formula & symmetry & system & functional & density of states within about 0.4 eV of the Fermi level [states/eV per atom] \\
\hline
GaB4P5 & R3m & neutral H interstitial, 30-atom cell & DFT-LDA & 0.095 \\